Calculated properties

With r²SCAN, we obtain for Na2TmHg2Tl3 in Cmcm (remark: 4f moments left out) a total magnetic moment per formula unit of 0.00 μB.